SCAN run on Al2GaZr (space group I4/mmm) finished: volume of the unit cell = 138.7 Å³, number of formula units Z = 2
DFT-PBEsol run on ZrN (zirconium mononitride) (space group P-62m) finished: volume of the unit cell (6 atoms) = 77.29 Å³
r2SCAN+rVV10 run on GeHfO6Sr2 (space group C2/m) finished: volume of the unit cell (20 atoms) = 244.0 Å³, volume per atom = 12.20 Å³
DFT-r2SCAN run on Au2CuIn3Ni3Pd3 (space group P-1) finished: volume of the unit cell (Z = 1) = 181.3 Å³, volume per atom = 15.11 Å³
PET-OMat-S (machine-learned potential) run on Hg3STe3Zn (space group R3m) finished: volume of the unit cell (hexagonal axes) = 780.2 Å³, number of formula units Z = 3, volume per atom = 32.51 Å³
PBE+D3(BJ) run on Al2Bi2Te3 (space group R-3m) finished: volume of the unit cell (hexagonal axes, Z = 3) = 596.0 Å³, volume per atom = 28.38 Å³
PET-MAD-S 1.6 (machine-learned potential) run on Mo5GeSi4 (space group P4/mmm) finished: volume of the unit cell = 140.1 Å³, number of formula units Z = 1
MACE-MPA-0 (machine-learned potential) run on AgCu2Se4V (space group P-42m) finished: volume of the unit cell (8 atoms) = 201.1 Å³
DFT (LDA) run on BCuHg2S4 (space group I-4) finished: volume of the unit cell (Z = 2) = 293.2 Å³
PET-OMat-S+D3(BJ) (machine-learned potential) run on Cu2SSe3SiZn (space group Cm) finished: volume of the unit cell (16 atoms) = 320.1 Å³
DFT-r2SCAN run on Li4PaSe8Y3 (space group R-3m) finished: volume of the unit cell (hexagonal axes) = 1121 Å³, number of atoms in the cell = 48, volume per atom = 23.36 Å³
DFT-PBEsol run on CrNbPt14 (space group P-1) finished: volume of the unit cell = 239.2 Å³, number of formula units Z = 1
DFT-r2SCAN run on CrGe2V (space group Amm2) finished: volume of the unit cell (Z = 6) = 390.2 Å³, volume per atom = 16.26 Å³
PET-OMat-S (machine-learned potential) run on Li8NbO6 (space group R-3) finished: volume of the unit cell (hexagonal axes, 45 atoms) = 400.5 Å³
DFT-r2SCAN run on ZrSnSi2O7 (space group C2) finished: volume of the unit cell = 281.2 Å³, number of atoms in the cell = 22, volume per atom = 12.78 Å³
DFT-r2SCAN run on Mg8Pt2Ga (space group C2/m) finished: volume of the unit cell (Z = 2) = 418.2 Å³, volume per atom = 19.01 Å³
r2SCAN+rVV10 run on Ag2GeHgTe4 (space group I-4) finished: volume of the unit cell = 507.0 Å³, number of formula units Z = 2
mBEEF run on U2OsAl3 (space group P63/mmc) (remark: doubtful) finished: volume of the unit cell = 210.0 Å³, number of atoms in the cell = 12, volume per atom = 17.50 Å³
MACE-MPA-0 (machine-learned potential) run on GeO8Si2Sn (space group C2) finished: volume of the unit cell = 402.1 Å³, number of atoms in the cell = 24
DFT-r2SCAN run on Ba2ZnIn (space group P4/mmm) finished: volume of the unit cell (4 atoms) = 147.4 Å³
HISS run on YTe (space group P-6m2) finished: volume of the unit cell = 58.64 Å³, number of formula units Z = 1
RPBE run on Br2CsITl (space group P4/mmm) finished: volume of the unit cell = 236.8 Å³, number of formula units Z = 1
DFT-PBE run on BaO2SSn (space group P4/mmm) finished: volume of the unit cell = 92.48 Å³, number of formula units Z = 1
PET-MAD-S 1.6 (machine-learned potential) run on PbSn7 (space group P-43m) finished: volume of the unit cell = 291.1 Å³, number of formula units Z = 1
DFT-r2SCAN run on HfNbTi2Si4 (space group Pmmm) finished: volume of the unit cell (8 atoms) = 124.5 Å³, volume per atom = 15.56 Å³
DFT-r2SCAN run on CuPt-type GaInP2 finished: volume of the unit cell (hexagonal axes) = 275.5 Å³, number of formula units Z = 3
PET-OMAD-S (machine-learned potential) run on Pb6SSe3Te2 (space group Cm) finished: volume of the unit cell = 724.0 Å³, number of formula units Z = 2
SevenNet-0 (machine-learned potential) run on LiNi6P4 (space group P-6m2) finished: volume of the unit cell = 130.1 Å³, number of formula units Z = 1
HSEsol run on Cd15Hg8Mg8PbSe32 (space group P-4) finished: volume of the unit cell = 1780 Å³, number of atoms in the cell = 64
HSEsol run on AgBiP2S6 (space group P-1) finished: volume of the unit cell (Z = 2) = 441.4 Å³
r2SCAN+rVV10 run on LiNaO2Rb2 (space group Ibam) finished: volume of the unit cell (24 atoms) = 385.2 Å³, volume per atom = 16.05 Å³
r2SCAN+rVV10 run on DyNa3Se6Sm2 (space group C2/m) finished: volume of the unit cell (24 atoms) = 618.0 Å³